Computed values

monoclinic PdCu5Zn4 (C2/m) was studied in DFT-r2SCAN (remark: metallic, and in good metals electrons carry most of the heat), where its B/G equals 3.29, its longitudinal wave velocity equals 4.71 km s⁻¹, its sound velocity v_T (shear mode) equals 2.19 km s⁻¹, its mean acoustic wave velocity equals 2.47 km s⁻¹, its T_Debye equals 315 K and its minimum lattice thermal conductivity κ_min equals 0.93 W/m-K. Within DFT-r2SCAN, hexagonal Cs3NaOs2O9 (P63/mmc) is found to have a per-atom electron population of the occupied Cs(5p) states of 5.9, a centroid of the occupied Cs 5p PDOS (E_VBM = 0) of -7.73 eV, a per-atom electron population of the occupied Os(5d) states of 4.9, a centroid of the occupied Os 5d PDOS (E_VBM = 0) of -6.43 eV, a per-atom electron population of the occupied O(2p) states of 4.8 and a centroid of the occupied O 2p PDOS (E_VBM = 0) of -3.87 eV. Within SevenNet-l3i5 (machine-learned potential), ζ-Ta4C3 (R-3m) is found to have a single-crystal elastic constant C44 of 118.5 GPa, a VRH Poisson's ratio of 0.317, a longitudinal acoustic velocity (polycrystalline average) of 5.458 km s⁻¹, a polycrystalline shear wave velocity of 2.828 km s⁻¹ and a Debye temperature from elastic constants of 406.8 K. orthorhombic ScCoSi (Pnma) was studied in PBEsol+DMFT at 600 K with a fixed double counting, where its magnetic-ion share of the DMFT DOS at the gap edge where that share is smaller (0 if gapless or if a wide band sets the gap) equals 0.00 %. orthorhombic Sr3Pd2Zn (Pnma) was studied in DFT-r2SCAN, where its per-atom electron population of the occupied Pd(4d) states equals 9.7, its Pd 4d-band center vs. E_F (occupied states) equals -2.76 eV, its per-atom electron population of the occupied Zn(3d) states equals 10 and its Zn 3d-band center vs. E_F (occupied states) equals -7.43 eV. trigonal Y3P2S (P-3m1) was studied in DFT-r2SCAN, where its width of the hyperbolic frequency range equals 0.00 eV and its interband ε_2 averaged over 800–2500 nm equals 3.3. the tetragonal RuRhNi2 (100) surface (I-4m2) (7.2 Å film) was studied in DFT-r2SCAN, where its surface energy γ equals 2.85 J/m2. orthorhombic YAsS (Pnma) was studied in r2SCAN+SOC (remark: The undoped crystal's own electrons and holes change the coefficient by 10 μV/K or more up to 10¹⁹ per cm³ at 300 K, up to 10¹⁹ at 600 K and up to 10²⁰ at 900 K, and the second set's often at heavier doping and lower temperature too. Those values, of which some even have their sign reversed, hang on the gap, and on giving electrons and holes the same relaxation time. r2SCAN usually makes a gap too narrow), where its undoped electrical conductivity over relaxation time at room temperature equals 2.3 ×10¹⁸ per Ω m s, its undoped electrical conductivity over relaxation time at 600 K equals 9.0 ×10¹⁸ per Ω m s and its undoped electrical conductivity over relaxation time at 900 K equals 17 ×10¹⁸ per Ω m s.